First-principles data

At the DFT (r2SCAN) level, Zr2V3Fe (space group R-3m) shows a unit cell volume (hexagonal axes) of 290.2 Å³ and a number of atoms in the cell of 18.

According to DFT-PBE, CrVO₄-III has a unit cell volume of 282.5 Å³ and a number of formula units Z of 4.

At the DFT (r2SCAN) level, YGa6 (space group P4/nbm) shows a unit cell volume of 264.2 Å³ and a number of atoms in the cell of 14.

According to r2SCAN+U, LiTiCl₄ (space group No. 119) has a unit cell volume (12 atoms) of 269.8 Å³ and a volume per atom of 22.48 Å³.

At the DFT (r2SCAN) level, beta-Ta₂N shows a unit cell volume (9 atoms) of 119.5 Å³.

According to DFT (r2SCAN), Ca₄AlSn₃ (space group No. 140) has a unit cell volume of 887.4 Å³ and a number of atoms in the cell of 32.

At the DFT-PBEsol level, KSnP (space group No. 186) shows a unit cell volume of 173.1 Å³, a number of formula units Z of 2 and a volume per atom of 28.85 Å³.

At the DFT (LDA) level, Ti₂PtAl₃ (space group No. 65) shows a unit cell volume (12 atoms) of 177.5 Å³.